Simulation summary

| Crystal | Symmetry | Theory | Remark | Magnetic moment [μB per formula unit] |
|---|---|---|---|---|
| vanadium diiodide (VI2) | Fd-3m | r2SCAN+rVV10 | - | 0.00 |
| PtSeS | C2/m | r2SCAN+rVV10 | - | 0.00 |
| Na2Mn2VSe6 | C2/m | DFT (r2SCAN) | - | 9.00 |
| V2Sn2S7Se | P3m1 | DFT (LDA) | another spin order may be lower | 2.06 |
| MgAl6As4Se4 | I-42m | r2SCAN+rVV10 | - | 0.00 |
| Fe3Co4Ni3 | P3m1 | hybrid DFT (HSE06) | another spin order may be lower | 18.79 |
| Ac3O4 | P-3m1 | DFT (r2SCAN) | the magnetic order is undecided | 0.00 |
| La2LuCr3O9 | P63cm | PBE+U | - | 0.00 |
| Li3Co2Fe2O8 | C2/m | r2SCAN+U | - | 7.00 |
| Mn2CdGa | P4/mmm | DFT (LDA) | another spin order may be lower | 5.17 |
| Pd7Sn4 | P3121 | DFT (r2SCAN) | - | 0.00 |
| Na5NiO4 | Pmn21 | DFT (r2SCAN) | - | 0.00 |
| LaNiIn | P-62m | DFT (r2SCAN) | - | 0.00 |
| ZrNiC2 | P4/nmm | DFT (r2SCAN) | - | 0.00 |
| WCo4Pt | F-43m | TM | another spin order may be lower | 4.99 |
| AlSiCN | P3m1 | DFT (r2SCAN) | - | 0.00 |
| barium manganese tungstate (Ba2MnWO6) | I4/mmm | DFT (PBEsol) | not the ground state | 4.93 |
| MgBe10C4N2 | R-3m | r2SCANh | - | 0.00 |
| TaMn3Cr2 | Cmmm | DFT (PBEsol) | doubtful; another spin order may be lower | 0.67 |
| MnHfF6 | Pmn21 | r2SCAN+U | - | 0.00 |
| MnFe2Pt2Ni | P4/mmm | DFT (r2SCAN) | not the ground state | 11.38 |
| CeTmRu | Pnma | DFT (r2SCAN) | 4f moments left out | 0.00 |
| EuIrGe3 | I4mm | rVV10 | in its own antiferromagnetic order | 0.00 |
| SbF3 | Ama2 | r2SCAN+rVV10 | - | 0.00 |
| CaCuMg6O8 | P4/mmm | r2SCAN+U | - | 1.00 |
| KZn2I5 | C2 | DFT (r2SCAN) | - | 0.00 |
| HoVO4 | I41/a | DFT (r2SCAN) | 4f moments left out | 0.00 |
| BiNp2O2 | I4/mmm | DFT (PBE) | - | 0.00 |
| InGeSi | P-3 | DFT (r2SCAN) | - | 0.00 |
| KPuO2(AsO4) | P-1 | DFT (r2SCAN) | - | 2.00 |
| Sr2Sb | I4/mmm | DFT (r2SCAN) | - | 0.00 |
| LaRhH6 | R-3m | DFT (r2SCAN) | - | 0.00 |